Crystal; Space group; Method; Result
K2InPuBr6; P21/c; r²SCAN+U; "size of the spin moment per plutonium atom with spin-orbit interaction included 4.64 Bohr magnetons; total spin mag. moment incl. SO coupling 4.85 μB per formula unit"
CoIr8; I4/mmm; r²SCAN; bulk resistivity times mean free path along the axis where the product is largest 9.28 ×10⁻¹⁶ Ω m²